| Crystal | Symmetry | Case | observed | Theory | Result |
|---|---|---|---|---|---|
| tetragonal Sr2Ca2Fe4O9 | I4/mmm | - | - | r²SCAN | density 4.82 g/cm³; cohesive energy 5.38 eV/atom |
| rhombohedral HfBBr | R3m | - | - | r2SCAN+rVV10 | density 9.06 g/cm³; energy above competing phases 114 meV/atom; cohesive energy 6.01 eV/atom; states at Fermi level 0.19 per eV per atom |
| trigonal lanthanum oxyselenide (La2O2Se) | P-3m1 | - | - | r2SCAN+rVV10 | density 6.27 g/cm³; cohesive energy 6.80 eV/atom |
| monoclinic Li3SbBr6 | C2/m | - | - | r2SCAN+rVV10 | density 3.99 g/cm³; cohesive energy 2.93 eV/atom |
| NaCuCdI4 | I-4 | - | - | r²SCAN | density 4.28 g/cm³; energy above competing phases 42 meV/atom; cohesive energy 2.33 eV/atom |
| trigonal Ta4Nb2Hg3C3 | P-3m1 | - | - | r²SCAN | density 13.44 g/cm³; energy above competing phases 58 meV/atom; cohesive energy 6.18 eV/atom; states at Fermi level 0.53 per eV per atom |
| monoclinic CuNiO2 | C2/m | - | - | r²SCAN | density 6.72 g/cm³; energy above competing phases 16 meV/atom; cohesive energy 4.51 eV/atom |
| CaZn26OS26 | P1 | - | - | r²SCAN | density 4.08 g/cm³; energy above competing phases 24 meV/atom; cohesive energy 3.26 eV/atom |
| cubic Mg4TlAg3 | Im-3m | - | - | PBEsol | density 6.872 g/cm³; mean distance to the nearest neighbour 2.906 Å; lattice constant a 6.710 Å; mean distance from Tl to its 8 nearest neighbours 2.906 Å; mean distance from Ag to its 8 nearest neighbours 2.906 Å |
| CsVI3 | P63/mmc | - | - | r2SCAN+rVV10 | density 4.93 g/cm³; energy above competing phases -31 meV/atom; cohesive energy 3.28 eV/atom |
| hexagonal LaMgCu | P-62m | - | - | r²SCAN | density 5.25 g/cm³; energy above competing phases 9 meV/atom; cohesive energy 3.34 eV/atom; states at Fermi level 0.90 per eV per atom |
| orthorhombic PdSn3 | Cmce | - | - | PBE | density 8.12 g/cm³; energy above competing phases 5 meV/atom; cohesive energy 3.59 eV/atom; states at Fermi level 0.44 per eV per atom |
| B31 rhodium silicide | - | - | density = 8.071 g/cm³ (MnP type, X-ray density) | PBEsol | density 8.06 g/cm³; states at Fermi level 0.28 per eV per atom |
| orthorhombic K2MnFeF6 | Immm | - | - | r2SCAN+U | density 3.51 g/cm³; energy above competing phases 2 meV/atom |
| orthorhombic ScBeB4 | Cmmm | - | - | PBE | density 3.17 g/cm³; energy above competing phases -68 meV/atom; cohesive energy 5.97 eV/atom; states at Fermi level 0.13 per eV per atom |
| EuHBr | P4/nmm | - | - | r²SCAN | density 6.21 g/cm³; energy above competing phases -37 meV/atom; cohesive energy 3.51 eV/atom |
| Mg4Fe7Ge6 | Im-3m | - | - | PBE | density 6.19 g/cm³; energy above competing phases 84 meV/atom; cohesive energy 3.79 eV/atom; states at Fermi level 0.84 per eV per atom |
| RbBiF6 | R-3 | - | - | r²SCAN | density 3.23 g/cm³; cohesive energy 3.40 eV/atom |
| rhombohedral germania (GeO2) | R3 | - | GeO2 (phase not stated): density = 4.3 g/cm³, cohesive energy = 5.01 eV per atom (heats of formation) | r2SCAN+rVV10 | density 3.44 g/cm³; energy above competing phases 173 meV/atom; cohesive energy 4.98 eV/atom |
| KCuMnSe2 | Cccm | - | - | PBE | density 4.56 g/cm³; energy above competing phases -18 meV/atom; cohesive energy 3.40 eV/atom |
| cubic YNi4In | F-43m | - | - | r²SCAN | density 8.54 g/cm³; energy above competing phases -19 meV/atom; cohesive energy 4.54 eV/atom; states at Fermi level 0.67 per eV per atom |
| monoclinic BaSn2 | P2_1/m | NM calculation | - | PBE | density 5.34 g/cm³; cohesive energy 3.24 eV/atom |
| trigonal MnCuTe2 | P-3m1 | - | - | PBE | density 7.062 g/cm³; mean distance to the nearest neighbour 2.806 Å; lattice constant a 4.142 Å; lattice constant c 5.913 Å; mean distance from the Cu site to its 8 nearest neighbours 2.840 Å |
| rhombohedral KCu4Ga2 | R-3m | - | - | r2SCAN+rVV10 | density 5.71 g/cm³; energy above competing phases 119 meV/atom; cohesive energy 3.36 eV/atom; states at Fermi level 0.29 per eV per atom |